Computed values

r2SCAN gives Ba2Cu3O4Br2 in I4/mmm a log moment slope with log volume of -0.25 and a hydrostatic bulk modulus of 41.2 GPa.
LDA predicts that AgNCO in P2_1/m has a lowest optical phonon at the zone centre (negative if imaginary) of 31.17 cm⁻¹.
r2SCAN with HSE06 band edges predicts that the Mg(Ga) defect in CuAu-ordered Ga2AsP (in the growth that favours it most) (remark: further charges may be stable) has a formation energy with Fermi level in mid gap of 0.31 eV.
r2SCAN+rVV10 gives Ga2NiTe4 in P1 (at 300 K) a frequency below which heat is carried in 100 nm grains (50%) of 40 cm-1 and a frequency below which heat is carried in 100 nm grains (90%) of 70 cm-1.
r2SCAN gives Al9Rh3Zr2 in C2/c a nearest neighbours (Rh–Al) of 2.47 Å and a nearest neighbours (Zr–Al) of 2.93 Å.
r2SCAN gives ZnCuHf2 in Amm2 a wavelength (dip in reflectance) of 400 nm and a reflectance (dip in reflectance) of 33 %.
r2SCAN gives AgAuZn in P-6m2 a width of hyperbolic range of 0.00 eV and a mean interband ε2 from 800 to 2500 nm of 20.
r2SCAN predicts that TcSr2K3O6 in C2/m has a distance to the next valence band of its spin of 0.00 eV.
r2SCAN gives MgLa6Ca in C2/m a net magnetic moment of 0.00 μB per atom.
r2SCAN+U and HSE06 gives Fe4YLa3O12 in Pm a static dielectric constant of 29.5.
r2SCAN gives AgBSe2 in I-42d an isochoric specific heat at 298 K of 0.313 J/(g K).
HSE06 gives the Pr(Th) defect in ThK2SeS2 in C2/m (remark: 4f levels left out) a transition level above valence band (+1/-1) of 0.88 eV and a transition level below conduction band (+1/-1) of 2.78 eV.